Calculations on trigonal SrCl2·6H2O [P321] with r2SCAN+rVV10 yield a hull distance of 0.0 meV per atom, a cohesion energy of 3.71 eV per atom and a ρ_calc of 2.05 g/cm³. Measurements on it find a density of 1.933 g/cm³ (290 K).
With PET-OMat-S (machine-learned potential), we obtain for tetragonal FeHfMnSn2 [I-4m2] an elastic stiffness c11 of 81.16 GPa, an elastic stiffness c12 of 127.6 GPa, an elastic stiffness c13 of 70.07 GPa, an elastic stiffness c33 of 134.5 GPa and an elastic stiffness c44 of 24.26 GPa.
Calculations on a free-standing 2D crystal of orthorhombic HfSe5 [Cmcm] (2 layers) with BEEF-vdW (remark: doubtful) yield an energy of cleavage of 0.18 J/m^2.
With r2SCAN, we obtain for LiNbO3-type O3PbZn a DOS effective mass m_d* of the conduction band of 0.18 m_0, a N_C (300 K) of 1.9e+18 cm⁻³, an energy separation to the next conduction band of 3.40 eV, an effective mass of holes of 2.5 m_0, a hole density-of-states effective mass of 6.9 m_0 and a VB effective density of states at 300 K of 4.5e+20 cm⁻³.
With r2SCAN, we obtain for In3Ga4Sb3As4 [R3m] (at 3 GPa) a unit-cell edge length a of 4.213 Å, a c-axis lattice parameter of 72.59 Å, a ρ_calc of 5.751 g/cm³, an avg. NN distance r_NN of 2.531 Å, a shortest In nearest-neighbour distance of 2.589 Å and a longest In bond length in the first coordination shell of 2.793 Å.
With r2SCAN with HSE06 band edges, we obtain for interstitial hydrogen in orthorhombic BaMgO2 [Cmcm] a (+1/-1) level relative to the valence band maximum of 3.52 eV and a (+1/-1) level's depth below the conduction band minimum of 1.16 eV.
With r2SCAN+rVV10, we obtain for monoclinic PSb3Sn2Zn2 [C2] a volume of 28.6 A^3/atom.
With r2SCAN, we obtain for monoclinic Cu2La8Ni [C2/m] a lightness in the CIE L*a*b* color space of 85, a redness (a*) of -2, a yellowness (b*) of 4 and a C*_ab of 5.
Calculations on In2TiO5 [Pnma] with r2SCAN yield a S11 at 0 K of 5.42 1/TPa, a S22 at 0 K of 4.44 1/TPa, a S33 at 0 K of 5.21 1/TPa, a S12 at 0 K of -1.67 1/TPa, a S13 at 0 K of -1.27 1/TPa and a S23 at 0 K of -1.75 1/TPa.
With r2SCAN, we obtain for hexagonal CaInSn [P6_3/mmc] an ε_2^inter(0.5 eV) of 1.9, an ε_2^inter(0.75 eV) of 6.4, an ε_2^inter(1 eV) of 10, an ε_2^inter(1.25 eV) of 15, an ε_2^inter(1.5 eV) of 25 and an ε_2^inter(2 eV) of 29.
Calculations on a substitutional germanium impurity at the titanium site in α-AuTi (1 in 16) with r2SCAN yield an energy of substitution of 1.02 eV.
Calculations on rhombohedral Nb2Ru3Sn2 [R3m] (at 300 K) with r2SCAN yield an intragrain lattice thermal conductivity along a for a grain size of 100 nm of 6.4 W/mK, a single-grain lattice thermal conductivity κ_l (b axis, 100 nm grain) of 6.4 W/mK and a lattice thermal conductivity κ_L of an individual 100 nm crystallite along the c axis of 5.9 W/mK.
With DFT (HSE06), we obtain for orthorhombic Ca2O4V [Pbam] a HSE06 starting-point band gap for G0W0 of 3.17 eV.
With rVV10, we obtain for orthorhombic Br4O4ScV3 [Fmm2] a ΔH_mix relative to ScOBr (Pmmn) and VOBr (Pmmn) of 9.399 meV per atom and a Poisson's ratio ν_H in the Hill approximation of 0.267.
With r2SCAN + spin-orbit coupling, we obtain for trigonal CaMnO6Te [P-31c] an anisotropy constant K of 0.11 MJ/m³ and a magnetocrystalline anisotropy energy of 0.080 meV per magnetic atom.
Calculations on Ba2InUS6 [P21/c] with r2SCAN+rVV10 yield a hull distance of 0.0 meV per atom, a cohesion energy of 4.97 eV per atom, a ρ_calc of 5.21 g/cm³ and an E_form (SOC) of -1.818 eV per atom.
Calculations on rhombohedral Eu2HN [R-3m] with r2SCAN yield a net magnetic moment μ of 3.50 μB per atom.
Calculations on tetragonal Ge4Mn12N3 [P4/m] with r2SCAN yield a plasma energy of 1.90 eV, a r.m.s. Fermi speed of 1.81 ×10⁵ m/s, a ρ_0 × λ of 27.7 ×10⁻¹⁶ Ω m², a lowest free-carrier plasma energy of 1.58 eV, a max. plasma freq. of 2.04 eV and a ρ × λ (best axis) of 25.0 ×10⁻¹⁶ Ω m².
Calculations on tetragonal Al2GaInP4 [I-42m] with mTASK yield a calculated smallest direct gap of 2.924 eV.
Calculations on hole-type charge carriers in hexagonal AgGeSc [P-62m] with HSE06 + spin-orbit coupling yield a Seebeck coefficient at 600 K and a carrier concentration of 1e+18 cm⁻³ of -8 uV/K, a Seebeck coefficient at 600 K and a carrier concentration of 1e+19 cm⁻³ of -8 uV/K, a Seebeck coefficient at 600 K and a carrier concentration of 1e+20 cm⁻³ of -1 uV/K and a Seebeck coefficient at 600 K and a carrier concentration of 1e+21 cm⁻³ of 49 uV/K.
Calculations on CoPdPt [Cmcm] with r2SCAN yield a lightness in the CIE L*a*b* color space of 86, a redness (a*) of 0.00, a yellowness (b*) of 2 and a C*_ab of 2.
With r2SCAN, we obtain for rhombohedral LaNiZn2 [R3m] an ε_2^inter(3 eV) of 11 and an ε_2^inter(5 eV) of 6.1.
Calculations on V10CuAu [C2/m] with HISS+SOC yield a calculated band gap E_g of 0.00 eV.
With MEAM (force field), we obtain for rhombohedral Ni3Ti2V [R-3m] (+1% uniaxial strain along [1-100]) a volume of 13.9 A^3/atom.
Calculations on Cu on Li's site in Li4SeO5 [C2/c] (site 8f at 0.11 0.17 0.44) with r2SCAN with HSE06 band edges yield a (+2/+1) level's depth below the conduction band minimum of 4.01 eV, a (+1/0) level relative to the valence band maximum of 2.51 eV, a (+1/0) level's depth below the conduction band minimum of 2.30 eV, a (0/-2) level relative to the valence band maximum of 4.23 eV and a (0/-2) level's depth below the conduction band minimum of 0.58 eV.
Calculations on Mg2Pd [Fm-3m] with r2SCAN (remark: without LO-TO splitting) yield a highest phonon wavenumber at q = 0 (without LO–TO splitting) of 261 cm-1.
With HSE06 + spin-orbit coupling, we obtain for monoclinic AgAs3Sn2 [Cc] an undoped electrical conductivity normalised by relaxation time τ (third principal axis, 300 K) of 0.28 ×10¹⁸ per Ω m s, an undoped electrical conductivity normalised by relaxation time τ (third principal axis, 600 K) of 1.3 ×10¹⁸ per Ω m s and an undoped electrical conductivity normalised by relaxation time τ (third principal axis, 900 K) of 2.9 ×10¹⁸ per Ω m s.
With HSE06+BSE, we obtain for rhombohedral O12Sc6W [R-3] (+5.4% shear strain between [1-100] and [0001]) an E_b^exc of the direct-exciton ground state of 1.030 eV, a lowest bright exciton energy of 4.319 eV and an index of refraction at 589 nm (excitons included) of 2.307.
With r2SCAN, we obtain for La5Ir3In2 [I213] an ε_2^inter(3 eV) of 17 and an ε_2^inter(5 eV) of 10.
With r2SCAN, we obtain for rhombohedral CaCuPdZn [R3m] a ρλ figure of merit along the worst transport axis of 17.9 ×10⁻¹⁶ Ω m².
With r2SCAN, we obtain for orthorhombic Au6FePd5 [Immm] an average Bader volume of Fe of 10.9 Å^3, an average Bader volume of Pd of 15.3 Å^3 and an average Bader volume of Au of 17.5 Å^3.
Calculations on rutile O2V with r2SCAN yield an elastic stiffness c13 of 154.2 GPa, an elastic stiffness c33 of 486.4 GPa, an elastic stiffness c44 of 131.4 GPa, a largest single-site spin moment (m_max) of 1.118 Bohr magnetons and a Poisson's ratio ν_H in the Hill approximation of 0.286.